| crystal | space group | functional | charge-current spin polarization P$_j$ [%] |
|---|---|---|---|
| Eu$_3$Ga$_2$P$_4$ | C2/c, monoclinic | r2SCAN | 100 |